Calculated properties

InH$_2$ (space group P1)
functional: r²SCAN+rVV10
E$_f$: 0.07 eV atom⁻¹